DFT results

| Formula | Space group | Theory | Result |
|---|---|---|---|
| Gd5Ru2O12 | C2/m | r²SCAN | elastic constant (C44) 57.2 GPa; elastic constant (C55) 70.6 GPa; elastic constant (C66) 61.1 GPa; elastic constant (C15) 8.8 GPa; elastic constant (C25) -2.3 GPa; elastic constant (C35) -2.9 GPa |
| SrP | P-62m, #189 | r2SCAN+rVV10 and r2SCAN | elastic constant (C11) 87.3 GPa; elastic constant (C12) 34.8 GPa; elastic constant (C13) 28.5 GPa; elastic constant (C33) 89.9 GPa; elastic constant (C44) 33.1 GPa |
| Ti3Zn2Sn | Cmmm | r²SCAN | elastic constant (C44) 93.6 GPa; elastic constant (C55) 96.4 GPa; elastic constant (C66) 83.2 GPa |
| BaCa2AgF8 | P-1, #2 | r²SCAN | elastic constant (C24) -11.8 GPa; elastic constant (C25) -2.3 GPa; elastic constant (C26) 0.5 GPa; elastic constant (C34) 1.4 GPa; elastic constant (C35) 0.7 GPa; elastic constant (C36) 0.6 GPa |
| beta-Cu2V2O7 | - | r²SCAN | elastic constant (C11) 76.5 GPa; elastic constant (C12) 53.7 GPa; elastic constant (C13) 62.3 GPa; elastic constant (C22) 147 GPa; elastic constant (C23) 90.4 GPa; elastic constant (C33) 176 GPa |
| BaRu(BO3)2 | R-3c, #167 | r²SCAN | elastic constant (C11) 225 GPa; elastic constant (C12) 116 GPa; elastic constant (C13) 81.0 GPa; elastic constant (C33) 97.7 GPa; elastic constant (C44) 17.2 GPa; elastic constant (C14) -7.7 GPa |
| BaMoON2 | C2221 | r²SCAN | elastic constant (C44) 54.1 GPa; elastic constant (C55) 57.5 GPa; elastic constant (C66) 54.9 GPa |
| Tb3CuSnS7 | P6_3, #173 | r²SCAN | elastic constant (C11) 117 GPa; elastic constant (C12) 41.2 GPa; elastic constant (C13) 49.6 GPa; elastic constant (C33) 77.0 GPa; elastic constant (C44) 32.4 GPa |
| Hf3Zr2Mn | Cmmm | r²SCAN | elastic constant (C11) 203 GPa; elastic constant (C12) 71.2 GPa; elastic constant (C13) 69.4 GPa; elastic constant (C22) 199 GPa; elastic constant (C23) 68.0 GPa; elastic constant (C33) 219 GPa |
| Ba2LaGaSe5 | P-1 | r2SCAN+rVV10 | elastic constant (C11) 54.1 GPa; elastic constant (C12) 24.6 GPa; elastic constant (C13) 23.3 GPa; elastic constant (C22) 72.9 GPa; elastic constant (C23) 22.6 GPa; elastic constant (C33) 60.8 GPa |
| sodalite-type Sr4Al6O12(SO4) | I-43m, #217 | r²SCAN | elastic constant (C11) 132 GPa; elastic constant (C12) 70.9 GPa; elastic constant (C44) 58.0 GPa |
| Sc4BiSb2As | P2/m, #10 | r²SCAN | elastic constant (C46) 16.8 GPa |
| C20H20I3N4O2Re | P-1, #2 | r2SCAN+rVV10 | elastic constant (C44) 6.3 GPa; elastic constant (C55) 3.1 GPa; elastic constant (C66) 6.2 GPa; elastic constant (C14) 4.2 GPa; elastic constant (C15) 0.6 GPa; elastic constant (C16) 2.9 GPa |
| C12H11BrO4 | P-1 | r2SCAN+rVV10 | elastic constant (C11) 28.1 GPa; elastic constant (C12) 10.9 GPa; elastic constant (C13) 10.8 GPa; elastic constant (C22) 20.5 GPa; elastic constant (C23) 9.3 GPa; elastic constant (C33) 18.6 GPa |